## BiGa₂Ag₂ (P4/mbm, #127)
r2SCAN results
mean atoms-in-molecules (AIM) basin volume for Ag: 19.7 Å³
mean atoms-in-molecules (AIM) basin volume for Ga: 18.0 Å³
mean atoms-in-molecules (AIM) basin volume for Bi: 27.4 Å³